Crystal; Space group; Case; Method; Remark; Result
Ti₃SiC₂ deposited on InGaAs₂(110); -; -; DFT-r2SCAN; -; interface energy E_int -0.561 J/m2
MgCdPb2N4; I-4; -; DFT-HSE06; doubtful: the gap is so narrow that the bands may be inverted; electron band mass 0.04 mₑ
tetragonal zircon BiVO4; I41/amd; -; HSE06, corrected for spin-orbit coupling; -; formation enthalpy -1.87 eV per atom
trigonal InMn₈Zr₃; P3m1, trigonal; -; DFT-r2SCAN; -; largest spin magnetic moment in an atom-centered sphere 3.47 μ_B
rhombohedral Al₂Ga₂In₃Sb₇; R3m, rhombohedral; -; PET-OMAD-S+D3(BJ) (machine-learned potential); -; "polycrystalline shear modulus in the Voigt-Reuss-Hill approximation 23.74 GPa; Hill-averaged Young's modulus 61.68 GPa; elastic stiffness coefficient c11 87.65 GPa; elastic stiffness coefficient c12 34.43 GPa; elastic stiffness coefficient c13 30.06 GPa; elastic stiffness coefficient c33 95.62 GPa"
Ba4CaTe5; R-3m; +3% biaxial strain in the (0001) plane; DFT-PBEsol; -; "strain energy 9.943 meV per atom; average in-plane normal stress (+ tensile, − compressive) 1.328 GPa"
tetragonal AlAsInP; P4̄m2, tetragonal; -; PET-OMAD-S (machine-learned potential); -; formation enthalpy -0.33 eV per atom
monoclinic Cu₂La₅Pd₅; C2/m, monoclinic; -; DFT-r2SCAN; -; "σ_abs/V for a small spherical nanoparticle in water at λ = 400–700 nm 19 μm²/μm³; σ_abs/V for a small spherical nanoparticle in water at λ = 700–1350 nm 6.7 μm²/μm³"
monoclinic N₄WZr₂; P2₁, monoclinic; -; DFT-r2SCAN; -; "D_calc 8.18 g/cm³; cohesive energy (E_coh) 6.88 eV per atom"
orthorhombic CaNiO₉P₂Sn; Pnma, orthorhombic; -; r²SCAN+U; -; "energy above the convex hull 30 meV per atom; D_calc 3.99 g/cm³; spin-orbit-corrected formation energy per atom -2.438 eV per atom"
tetragonal NbRu₂Y; P4/mmm, tetragonal; -; DFT-r2SCAN; -; "minimum niobium–ruthenium bond distance d_min 2.72 angstrom; minimum yttrium–ruthenium bond distance d_min 2.97 angstrom"
orthorhombic As₃Co₂Mn₃Rh; Amm2, orthorhombic; -; DFT-r2SCAN; -; μ_Co -0.76 μ_B
tetragonal GeO₆SbSc; P4₂nm, tetragonal; substitutional nitrogen impurity at the oxygen site, site 4c at 0.18 0.18 0.49; r²SCAN with HSE06 band edges; -; photoluminescence linewidth at 300 K for recombination of a valence-band hole with the defect in charge state -1 0.62 eV
orthorhombic BiCaMgPSr; Cmc2₁, orthorhombic; -; SevenNet-l3i5 (machine-learned potential); -; Debye temperature (elastic) 208.4 K
orthorhombic Na₅NpTe₄; Immm, orthorhombic; -; r²SCAN+rVV10 shifted to the HSE06 gap; -; "a-axis refractive index at 589 nm 2.55; refractive index for 589 nm light polarised parallel to the b-axis 2.32; refractive index along the c axis at 589 nm 2.36"
Ga5P3Se3; Pmm2; -; PET-OMAD-S (machine-learned potential); -; atomic volume 22.0 A^3/atom